DFT-PBEsol gives monoclinic CdHg7Te8 (space group #12) a cell volume of 868.8 Å³ and a number of formula units Z of 2.
DFT (LDA) gives Sc2SnSb (space group R-3m) a cell volume (hexagonal axes, Z = 3) of 282.8 Å³.
MACE-MPA-0 (machine-learned potential) predicts that monoclinic IrMoRu5W (space group #5) has a cell volume (Z = 6) of 697.3 Å³.
rigid-ion Morse (force field) predicts that trigonal CaLi2O4Si (space group #152) has a cell volume (24 atoms) of 266.8 Å³.
rev-vdW-DF2 predicts that 3R graphite (C) has a cell volume (hexagonal axes, 6 atoms) of 52.30 Å³ and a volume per atom of 8.716 Å³.
DFT-r2SCAN gives orthorhombic B2BeC2 (space group #26) a cell volume (10 atoms) of 79.20 Å³.
DFT-PBEsol gives tetragonal RuSn3Sr (space group #107) a cell volume (10 atoms) of 252.9 Å³.
DFT (LDA) gives monoclinic GeSi7 (space group #8) a cell volume of 316.8 Å³, a number of formula units Z of 2 and a volume per atom of 19.80 Å³.
DFT-HSE06 gives Sn2Ge3Si3 (space group R3m) a cell volume (hexagonal axes) of 590.2 Å³ and a number of formula units Z of 3.
DFT-PBEsol gives α-GeTe (space group #160) a cell volume (hexagonal axes, Z = 3) of 157.1 Å³.
PET-MAD-S 1.6+D3(BJ) (machine-learned potential) predicts that AlBAsSb (space group R3m) has a cell volume (hexagonal axes, 12 atoms) of 244.9 Å³.
DFT-r2SCAN predicts that hexagonal CsVCl3 (space group P63/mmc) (remark: not the ground state) has a cell volume of 283.1 Å³ and a number of formula units Z of 2.
DFT-r2SCAN gives tetragonal GeScSe (space group #129) a cell volume (6 atoms) of 117.8 Å³ and a volume per atom of 19.63 Å³.
DFT-PBEsol gives monoclinic GeO6Si2 (space group #5) a cell volume of 235.5 Å³ and a number of formula units Z of 2.
DFT-r2SCAN predicts that Na2SrLaF8 (space group I-4m2) has a cell volume (24 atoms) of 361.7 Å³ and a volume per atom of 15.07 Å³.
HSE03 predicts that tetragonal Al4Pd5Sc (space group #123) has a cell volume of 149.5 Å³ and a number of formula units Z of 1.